Computed values

| compound | space group | functional | result |
|---|---|---|---|
| Na3SbO4 (sodium orthoantimonate) | P2/c | r2SCAN | incompressibility 78 GPa |
| Rb2InBr5 | P4/mmm | r2SCAN | electron band mass 0.49 m0 |
| Ca2PdGa6 | P-3m1 | r2SCAN | Vzz(Ca) 1.39 ×10²¹ V/m²; Ca quadrupolar asymmetry parameter ηQ 0.00; unsigned quadrupole coupling constant (QCC) of Ca 1.38 MHz; highest nuclear quadrupole resonance frequency of calcium 0.295 MHz; Vzz(Pd) -2.07 ×10²¹ V/m²; Pd quadrupolar asymmetry parameter ηQ 0.00 |
| La4HfIr3O14 | R-3m | r2SCAN | G-modulus 79 GPa; modulus of elasticity 209 GPa |